Simulation summary

According to r2SCAN meta-GGA, C15 LaNi₂ (111) (La-terminated, with 3 Ni beneath) has an electron work function of 2.34 eV. At the r2SCAN meta-GGA level, the (103) surface of SrAu2Al2 (space group P4/nmm) shows an electron work function of 3.60 eV. At the r²SCAN+rVV10 level, the (221) surface of In5Te3 (space group Cmcm) shows an electron work function of 4.27 eV. At the r2SCAN meta-GGA level, Mn (100) (space group P4₁32, cubic) (terminated by 2 Mn, with Mn beneath) shows an electron work function of 4.12 eV. Measurements on Mn (I-43m) find a work function of 4.1 eV (photoelectric).